When Mn5Ni4F18 [P321, #150] is calculated with r2SCAN+U, the maximum atomic magnetic moment μ_max is 4.26 Bohr magnetons, the saturation magnetization is 0.04 T and the magnetic energy difference ΔE = E_other − EFM (lowest-energy other order) is -24 meV per magnetic atom.
We ran DFT (r2SCAN) on MnTlTe2 [R-3m, #166] and found that its maximum atomic magnetic moment μ_max is 4.21 Bohr magnetons, its saturation magnetization is 0.41 T, its magnitude of the spin polarization at the Fermi level is 85 % and its magnetic energy difference ΔE = E_other − EFM (lowest-energy other order) is 70 meV per magnetic atom.
When U2RhC2 [I4/mmm] is calculated with DFT (r2SCAN), the maximum atomic magnetic moment μ_max is 1.18 Bohr magnetons, the saturation magnetization is 0.41 T, the magnitude of the spin polarization at the Fermi level is 73 % and the magnetic energy difference ΔE = E_other − EFM (lowest-energy other order) is 22 meV per magnetic atom.
When PdMnF6 [I4/m, #87] is calculated with r2SCAN+U, the maximum atomic magnetic moment μ_max is 2.75 Bohr magnetons, the saturation magnetization is 0.51 T and the magnetic energy difference ΔE = E_other − EFM (lowest-energy other order) is 22 meV per magnetic atom.
We ran r2SCAN+rVV10 on NbOTe [P4/nmm, #129] and found that its maximum atomic magnetic moment μ_max is 0.54 Bohr magnetons, its saturation magnetization is 0.00 T, its magnitude of the spin polarization at the Fermi level is 0.0 % and its magnetic energy difference ΔE = E_other − EFM (lowest-energy other order) is -8 meV per magnetic atom.
When MnYbSi [P4/nmm, #129] is calculated with DFT (r2SCAN), the maximum atomic magnetic moment μ_max is 3.59 Bohr magnetons, the saturation magnetization is 0.00 T, the magnitude of the spin polarization at the Fermi level is 0.0 % and the magnetic energy difference ΔE = E_other − EFM (lowest-energy other order) is -231 meV per magnetic atom.
When Ti3Mn3MgCuO12 [P1, #1] is calculated with DFT (r2SCAN) (remark: the magnetic order is undecided), the maximum atomic magnetic moment μ_max is 4.00 Bohr magnetons, the saturation magnetization is 0.11 T and the magnetic energy difference ΔE = E_other − EFM (lowest-energy other order) is -39 meV per magnetic atom.
We ran DFT (r2SCAN) on Mn4Rh [Cmmm] (remark: the magnetic order is undecided) and found that its maximum atomic magnetic moment μ_max is 3.87 Bohr magnetons, its saturation magnetization is 0.00 T, its magnitude of the spin polarization at the Fermi level is 0.0 % and its magnetic energy difference ΔE = E_other − EFM (lowest-energy other order) is -274 meV per magnetic atom.
We ran DFT (r2SCAN) on FeCsS2 [I-42d, #122] and found that its maximum atomic magnetic moment μ_max is 3.35 Bohr magnetons, its saturation magnetization is 0.00 T and its magnetic energy difference ΔE = E_other − EFM (lowest-energy other order) is -551 meV per magnetic atom.
We ran r2SCAN+rVV10 on SnGd2I2 [P-3m1, #164] and found that its maximum atomic magnetic moment μ_max is 7.10 Bohr magnetons, its saturation magnetization is 0.00 T and its magnetic energy difference ΔE = E_other − EFM (lowest-energy other order) is -16 meV per magnetic atom.
When Mn6Pt9Ga4 [C2/m] is calculated with DFT (r2SCAN), the maximum atomic magnetic moment μ_max is 4.07 Bohr magnetons, the saturation magnetization is 0.00 T, the magnitude of the spin polarization at the Fermi level is 0.0 % and the magnetic energy difference ΔE = E_other − EFM (lowest-energy other order) is -75 meV per magnetic atom.
When MnN2 [C222, #21] is calculated with DFT (r2SCAN), the maximum atomic magnetic moment μ_max is 3.47 Bohr magnetons, the saturation magnetization is 0.00 T and the magnetic energy difference ΔE = E_other − EFM (lowest-energy other order) is -414 meV per magnetic atom.